Calculated properties

formula, symmetry, functional, remark, result
MnTe, Fm-3m, CHGNet 0.3.0 (machine-learned potential), not the ground state, unit cell volume 189.8 Å³; number of atoms in the cell 8; volume per atom 23.73 Å³
TaSi, I4_1/amd, optB86b-vdW, -, unit-cell volume 123.9 Å³; number of atoms in the cell 8
Eu2O(OH)Cl, C2/m, DFT-PBE, -, unit cell volume 436.1 Å³; number of formula units Z 4; volume per atom 18.17 Å³
P2TeSe2, C2/m, r²SCAN+rVV10, -, unit cell volume 491.4 Å³; number of formula units Z 4; volume per atom 24.57 Å³
MgGe2Bi2, R-3m, r²SCAN+rVV10, -, unit-cell volume (hexagonal axes) 384.9 Å³; number of atoms in the cell 15; volume per atom 25.66 Å³
Fe2ZnAl, P4/mmm, DFT (r2SCAN), -, conventional cell volume (Z = 1) 50.78 Å³
Y4ZnGa3, Imm2, revTPSS, -, volume of the conventional unit cell (Z = 2) 373.4 Å³
orthorhombic Bi2WO6, Pca2_1, rVV10, -, unit-cell volume (36 atoms) 512.6 Å³
Cs2Cu3ThF12, C2, r²SCAN+U, -, unit cell volume 604.4 Å³; number of atoms in the cell 36; volume per atom 16.79 Å³
Y3Sc3P2As3Sb, Cm, DFT (r2SCAN), -, unit cell volume 549.7 Å³; number of formula units Z 2
AlMo3Si2ON8H3, Cm, r²SCAN+D4, -, unit cell volume 344.2 Å³; number of atoms in the cell 36
PdCd4Au2, P-4m2, DFT (r2SCAN), -, unit cell volume (7 atoms) 140.2 Å³
Sr4TeS3, Pm-3m, DFT-PBEsol, -, cell volume 234.4 Å³; number of formula units Z 1
Tb2Tl, Pmmn, DFT (r2SCAN), -, unit-cell volume (Z = 4) 338.5 Å³; volume per atom 28.21 Å³
BaAg2Zn2, I4/mmm, WC, -, unit cell volume 224.1 Å³; number of formula units Z 2
Cu3IrIn8, Pm-3m, PET-OMat-S (machine-learned potential), -, conventional cell volume (Z = 1) 261.0 Å³
InAlB2P4, Pm, PET-OMat-S (machine-learned potential), -, cell volume (8 atoms) 137.4 Å³; volume per atom 17.17 Å³
Ba2Ni4Ga3Si, P-4m2, DFT (r2SCAN), -, volume of the conventional unit cell 199.2 Å³; number of formula units Z 1
Y4GaSi3, Cm, DFT (r2SCAN), -, conventional cell volume (16 atoms) 356.2 Å³; volume per atom 22.26 Å³
Na3LiTe2, P-4m2, SevenNet-l3i5+D3(BJ) (machine-learned potential), -, volume of the unit cell 171.4 Å³; number of formula units Z 1; volume per atom 28.57 Å³
AgAl5, P2/m, MACE-MPA-0 (machine-learned potential), -, cell volume V 99.60 Å³; number of atoms in the cell 6
H4P3O2Cl7, P1, r²SCAN+rVV10, -, volume of the unit cell (16 atoms) 344.3 Å³; volume per atom 21.52 Å³
LiLaPd2, Fm-3m, DFT (r2SCAN), -, volume of the conventional unit cell (Z = 4) 327.8 Å³
ScSnH, Pnma, DFT (r2SCAN), -, cell volume (Z = 4) 204.7 Å³; volume per atom 17.06 Å³